First-principles data

| crystal | symmetry | functional | mean energy of the F centre's absorption band by TDDFT [eV] | photon energy of the lowest part of the F centre's band by TDDFT [eV] | splitting of the F centre's band by TDDFT [eV] |
|---|---|---|---|---|---|
| rhombohedral ordered K₀.₅Na₀.₅Cl | R3̄m | TDDFT on the F centre (PBE0, in an embedded cluster) | 2.62 | 2.44 | 0.28 |